DFT results

vdW-DF3-opt2 gives Au2Ga2Te3Se in C2 a unit cell volume of 464.4 Å³, a number of formula units Z of 2 and a volume per atom of 29.03 Å³.